{"compound": "As_Si at the C54-TiSi2(010)/Si(001) interface", "system": "1.35×10¹⁴ per cm²", "method": "hybrid DFT (HSE06)", "remark": "the contact is strongly strained; an idealized interface; the same calculation in r2SCAN failed its lab check", "energy relative to the main interface site (in place of Si, in the interior of Si) [eV]": 1.03, "energy relative to the main interface site (in place of Si, in the third atomic layer of Si) [eV]": 0.14, "energy relative to the main interface site (in place of Si, in the first atomic layer of Si) [eV]": 0.15, "energy relative to the main interface site (in place of Si, in the second atomic layer of C54-TiSi2) [eV]": 0.00, "energy relative to the main interface site (in place of Si, in the interior of C54-TiSi2) [eV]": 0.22}
{"compound": "cryolite-type InNa3F6", "method": "DFT (r2SCAN)", "shear modulus [GPa]": 23, "Young's modulus [GPa]": 60}
{"compound": "double perovskite TaInSr2O6", "method": "DFT (r2SCAN)", "formation energy [eV/atom]": -3.0}
{"compound": "AgNb8", "space_group": "I4/mmm", "system": "+1% biaxial strain in the (001) plane", "method": "DFT (r2SCAN)", "strain normal to the (001) plane [%]": -1.081}